Simulation summary

Crystal  Symmetry  System  Functional  Remark  Result  experiment
FeSi-type osmium monosilicide  -  -  DFT (r2SCAN)  signs depend on the cell's orientation  piezoelectric charge coefficient d14 -7.9 pC/N  -
rhombohedral Rb2ZrW3O12  R-3m  -  DFT (r2SCAN)  -  average Bader volume of Rb 30.2 Å^3; average Bader volume of Zr 10.0 Å^3; average Bader volume of W 8.5 Å^3; average Bader volume of O 15.4 Å^3  -
hexagonal Hf12TlPbGe4C6  P-6  -  DFT (r2SCAN)  -  ΔEf -0.8 eV atom⁻¹  -
tetragonal Ti4NbCo  P4/mmm  -  DFT (r2SCAN)  -  logarithmic volume derivative of the magnetic moment 2.02; inverse volume compressibility 134 GPa  -
Nb2PtZn  Pmmm  -  DFT (r2SCAN)  -  CIE L* 79; CIELAB red-green coordinate a* 1; b* coordinate in CIELAB colour space 2; CIELAB chroma C* 2  -
cubic Ti2VAl  Fm-3m  -  r2SCAN + spin-orbit coupling  -  orbital moment of Ti for a-axis magnetisation -0.003 μB; orbital moment of V for a-axis magnetisation -0.021 μB  -
monoclinic CsYGeS3  P21/m  -  r2SCAN+rVV10  -  Cs 5p electron count per atom (filled states) 6.0; occupied Cs 5p band centre relative to the VBM -8.51 eV; Y 4d electron count per atom (filled states) 1.8; Ge 4s electron count per atom (filled states) 1.6; occupied Ge 4s band centre relative to the VBM -7.16 eV; Ge 4p electron count per atom (filled states) 2.1  -
rhombohedral Ti4NbN2  R-3m  -  DFT (r2SCAN)  -  crystallographic density Dx 5.58 g/cm3  -
cubic Zr6Pd7Ga16  Fm-3m  -  DFT (r2SCAN)  -  average Bader volume of Zr 16.1 Å^3; average Bader volume of Pd 18.8 Å^3; average Bader volume of Ga 15.6 Å^3  -
hexagonal SrCu2  P6/mmm  -  DFT-LDA  -  minimum optical phonon frequency ω_min at the Γ point (imaginary modes negative) 126.7 cm⁻¹  -
monoclinic CsInPu2Cl8  P2/m  -  r2SCAN+U  -  ΔEf -2.1 eV atom⁻¹  -
KNa2Au3AsP  Cm  Cm order  DFT (PBEsol)  -  cell volume per atom 23 Å3/atom  -
CaSiF6  P42/mcm  -  DFT (r2SCAN)  -  ΔEf -3.7 eV atom⁻¹  CaSiF6 (tetragonal): formation enthalpy -2824 kJ/mol (298.15 K)
rhombohedral CuO2Br (11-20) surface  R-3m  slab thickness = 4.7 Å  HISS  doubtful  calculated band-gap energy 0.6 eV  -
As2Se3  P21  -  r2SCAN+rVV10  -  crystallographic density Dx 4.72 g/cm3; decomposition energy ΔEd (compound minus competing phases) 12 meV per atom; cohesive energy per atom 2.97 eV atom⁻¹  As2Se3 (amorphous, glass): density 4.64 g/cm³; As2Se3 (phase not stated): cohesive energy 2.93 eV per atom (heats of formation)
cubic Mg8Pt4B  Fd-3m  -  DFT (r2SCAN)  -  reflectance at a wavelength of 450 nm 62 %; reflectance at a wavelength of 550 nm 65 %; reflectance at a wavelength of 633 nm 63 %; reflectance at a wavelength of 650 nm 63 %  -
TiRh5Zn2  I4/mmm  -  DFT (r2SCAN)  -  Ti 3d partial density of states at the Fermi level per eV per Ti atom 0.44; Rh 4d partial density of states at the Fermi level per eV per Rh atom 0.51; Zn 3d partial density of states at the Fermi level per eV per Zn atom 0.014  -
AgSbF6  R-3  at 3 GPa  hybrid DFT (HSE06)  -  calculated band-gap energy 4.0 eV  -
trigonal RbNaTeBr6  P312  -  hybrid DFT (HSE06)  -  calculated minimum direct energy gap 3.27 eV; calculated band gap with SOC 2.89 eV; calculated SOC-corrected minimum direct gap 2.91 eV  -
cubic Nb2TaMo  Fm-3m  -  MS0  -  cell volume per atom 17 Å3/atom  -
tetragonal ordered CuIn0.5Al0.5Te2  I-42m  300 K  r2SCAN+rVV10  -  median free path ℓ of the phonons that carry heat 190 nm; median group velocity of heat-carrying phonons 1.9 km s⁻¹; τ_median of heat-conducting phonons 93 ps  -
orthorhombic CuGe2Bi3  Imm2  -  DFT (r2SCAN)  -  calculated band-gap energy 0.0 eV  -
BaScPt2Ga2  P-3m1  -  DFT (r2SCAN)  -  imaginary part of the dielectric constant due to interband transitions at 0.5 eV 65; imaginary part of the dielectric constant due to interband transitions at 0.75 eV 30; imaginary part of the dielectric constant due to interband transitions at 1 eV 21; imaginary part of the dielectric constant due to interband transitions at 1.25 eV 14; imaginary part of the dielectric constant due to interband transitions at 1.5 eV 15; imaginary part of the dielectric constant due to interband transitions at 2 eV 12  -
tetragonal AgCuAl2S4  I-42m  S interstitial (S_i)  r2SCAN with HSE06 band edges  -  (1+/0) CTL above the VBM 0.57 eV; (1+/0) CTL below the CBM 2.00 eV; (0/1−) CTL above the VBM 1.89 eV; (0/1−) CTL below the CBM 0.68 eV; (1−/2−) CTL above the VBM 2.03 eV; (1−/2−) CTL below the CBM 0.55 eV  -
tetragonal Sc2ZnGa8  P4/mmm  -  DFT (r2SCAN)  -  ΔEf -0.3 eV atom⁻¹  -
cubic Cs2RbAgF6  Fm-3m  -  DFT (r2SCAN)  -  highest spin moment in any atom-centred sphere 0.96 μB  -
hexagonal Sc3Ru3SiSb2  P-62m  -  DFT (r2SCAN)  -  Sc 3d partial density of states at the Fermi level per eV per Sc atom 0.21; Ru 4d partial density of states at the Fermi level per eV per Ru atom 0.47; Si 3p partial density of states at the Fermi level per eV per Si atom 0.11; Sb 5s partial density of states at the Fermi level per eV per Sb atom 0.004; Sb 5p partial density of states at the Fermi level per eV per Sb atom 0.089  -
tetragonal strontium lanthanum gallate  I4mm  -  MACE-MPA-0 (machine-learned potential)  -  ΔEf -2.9 eV atom⁻¹  -
MnCr2SnO6  R3  at 300 K  r2SCAN+U  -  median free path ℓ of the phonons that carry heat 120 nm; median group velocity of heat-carrying phonons 3.7 km s⁻¹; τ_median of heat-conducting phonons 26 ps  -
Sc3PdAl3Ge2  P-62m  -  DFT (r2SCAN)  -  real permittivity ε′ at 633 nm 8.4; absorptive part ε2 of the complex permittivity for 633 nm light 22  -
tetragonal HgBeSe2  I-42d  -  r2SCAN's bands fitted to HSE06's (with spin-orbit coupling)  -  HSE06+SOC band gap of the bands used 1.79 eV  -
tetragonal Hf2CrN3 (001) surface  I4/mmm  slab thickness = 6.6 Å  DFT (PBEsol)  -  magnetic moment 0.4 μ_B/atom  -